CsMoO₁₁N₃ [C2, #5] / DFT (r2SCAN) / elastic stiffness constant C11: 20.0 GPa / elastic stiffness constant C12: 6.7 GPa / elastic stiffness constant C13: 5.7 GPa / elastic stiffness constant C22: 16.5 GPa / elastic stiffness constant C23: 10.6 GPa / elastic stiffness constant C33: 24.1 GPa
InSiS₃ [C2/m, #12] / r²SCAN+rVV10 / elastic stiffness constant C46: -2.8 GPa
C₈H₂₄Cu₅N₃₄ [P1̄, #2] / r²SCAN+rVV10 / elastic stiffness constant C11: 36.8 GPa / elastic stiffness constant C12: 10.4 GPa / elastic stiffness constant C13: 11.4 GPa / elastic stiffness constant C22: 23.9 GPa / elastic stiffness constant C23: 8.2 GPa / elastic stiffness constant C33: 32.7 GPa
C₄H₁₀Cl₄O₂W [Cc, #9] / r²SCAN+rVV10 / elastic stiffness constant C11: 24.1 GPa / elastic stiffness constant C12: 7.4 GPa / elastic stiffness constant C13: 8.4 GPa / elastic stiffness constant C22: 19.8 GPa / elastic stiffness constant C23: 8.2 GPa / elastic stiffness constant C33: 16.7 GPa
Li₈N₂Te [I4₁md, #109] / DFT (r2SCAN) / elastic stiffness constant C11: 107 GPa / elastic stiffness constant C12: 24.0 GPa / elastic stiffness constant C13: 21.8 GPa / elastic stiffness constant C33: 102 GPa / elastic stiffness constant C44: 37.0 GPa / elastic stiffness constant C66: 41.5 GPa
alpha-HIO₃ / r²SCAN+rVV10 and r²SCAN / elastic stiffness constant C11: 41.9 GPa / elastic stiffness constant C12: 22.9 GPa / elastic stiffness constant C13: 13.6 GPa / elastic stiffness constant C22: 73.5 GPa / elastic stiffness constant C23: 11.8 GPa / elastic stiffness constant C33: 56.5 GPa
RhAu2In2Bi2 [C2/m] / DFT (r2SCAN) / elastic stiffness constant C44: 28.6 GPa / elastic stiffness constant C55: 36.7 GPa / elastic stiffness constant C66: 24.3 GPa / elastic stiffness constant C15: -16.7 GPa / elastic stiffness constant C25: 6.8 GPa / elastic stiffness constant C35: 11.0 GPa
Sn₂P₅O₁₅ [Pc, #7] / DFT (r2SCAN) / elastic stiffness constant C44: 31.2 GPa / elastic stiffness constant C55: 25.8 GPa / elastic stiffness constant C66: 13.5 GPa / elastic stiffness constant C15: -13.4 GPa / elastic stiffness constant C25: -2.3 GPa / elastic stiffness constant C35: -14.4 GPa